## MgHgZn2Te4 (P-4m2)
r²SCAN results
unit-cell volume (8 atoms): 252.0 Å³
volume per atom: 31.50 Å³

## Al₃La₂O₅Si₃Th₂ (R-3m)
r²SCAN results
unit cell volume (hexagonal axes, 90 atoms): 1636 Å³
volume per atom: 18.18 Å³

## F₄InNa (R-3m)
PBEsol results
volume of the conventional unit cell (hexagonal axes): 230.2 Å³
number of formula units Z: 3

## BaGeTe₂ (R-3m)
r²SCAN results
unit-cell volume (hexagonal axes): 421.7 Å³
number of formula units Z: 3

## zinc-blende ZnSe (F-43m)
PBEsol results
unit cell volume (8 atoms): 178.8 Å³

## LaP₂Ru₂ (I4/mmm)
PBEsol results
volume of the conventional unit cell: 170.5 Å³
number of formula units Z: 2

## AgZnZr (P-62m)
PBEsol results
unit cell volume: 160.1 Å³
number of formula units Z: 3

## CdPbSTe (P3m1)
vdW-DF3-opt2 results
unit cell volume: 135.3 Å³
number of atoms in the cell: 4

## Fe₂Mn₃Pd (P3m1)
PET-OMat-S (machine-learned potential) results
remark: not the ground state
unit cell volume: 69.96 Å³
number of formula units Z: 1

## tetragonal strontium titanium trioxide
SevenNet-0 (machine-learned potential) results
volume of the unit cell (20 atoms): 245.1 Å³

## C₂N₃Nb₃Zr₂ (I4mm)
r²SCAN results
unit-cell volume: 234.2 Å³
number of atoms in the cell: 20
volume per atom: 11.71 Å³

## Nb₂O₅ (diniobium pentoxide) (Pmmn)
LDA results
volume of the conventional unit cell: 190.0 Å³
number of atoms in the cell: 14

## In4PNSb2 (Amm2)
HSE06 results
cell volume V: 430.5 Å³
number of formula units Z: 2

## AgGaPdPt (I4/mmm)
r²SCAN results
unit cell volume (Z = 4): 244.8 Å³

## CaPrMn4O7 (C2)
PBE+U results
volume of the unit cell (Z = 2): 377.5 Å³

## Hg₂LiPd₂Y₃ (R-3m)
PET-OMat-S (machine-learned potential) results
conventional cell volume (hexagonal axes): 590.4 Å³
number of formula units Z: 3

## LiInSe2 (R-3m)
r²SCAN results
unit cell volume (hexagonal axes): 260.5 Å³
number of atoms in the cell: 12
volume per atom: 21.71 Å³

## GaNiV (I4mm)
r²SCAN results
volume of the conventional unit cell (6 atoms): 74.37 Å³
volume per atom: 12.39 Å³

## WSi₂ (tungsten silicide) (Pnma)
PBEsol results
volume of the conventional unit cell (Z = 4): 168.3 Å³

## Co₂Sn₅Y₄ (C2/m)
r²SCAN results
cell volume V: 509.8 Å³
number of atoms in the cell: 22

## VMoO5 (P4/n)
vdW-DF3-opt2 results
cell volume (Z = 2): 186.9 Å³

## NiZn (R-3m)
LAK results
unit cell volume (hexagonal axes, 6 atoms): 74.46 Å³
volume per atom: 12.41 Å³

## TiMn3 (Cm)
r²SCAN results
unit-cell volume (24 atoms): 339.1 Å³

## Ba2SrCa3As6 (R32)
optB88-vdW results
unit-cell volume (hexagonal axes, Z = 3): 1120 Å³
volume per atom: 31.10 Å³

## NZn₂Zr₄ (Fd-3m)
r²SCAN results
conventional cell volume (Z = 16): 1926 Å³

## B2 GaCo (Pm-3m)
PET-OMat-S (machine-learned potential) results
unit cell volume (Z = 1): 23.96 Å³

## CaZnSi (Cmcm)
r2SCAN+D4 results
cell volume V (12 atoms): 249.7 Å³
volume per atom: 20.81 Å³

## CuGeSn₂Sr (I4mm)
PBEsol results
cell volume: 231.5 Å³
number of formula units Z: 2
volume per atom: 23.15 Å³

## Cu2SnP2 (P-3m1)
r2SCAN+D3(BJ) results
conventional cell volume: 81.91 Å³
number of formula units Z: 1
volume per atom: 16.38 Å³

## Al₅CoRuTa (Pmm2)
r²SCAN results
volume of the unit cell (Z = 1): 113.3 Å³
volume per atom: 14.17 Å³

## Sc5Pt2As (I4/mcm)
r²SCAN results
volume of the conventional unit cell (32 atoms): 641.0 Å³

## AgMnPbPt (F-43m)
MACE-MPA-0 (machine-learned potential) results
cell volume: 297.0 Å³
number of formula units Z: 4
volume per atom: 18.57 Å³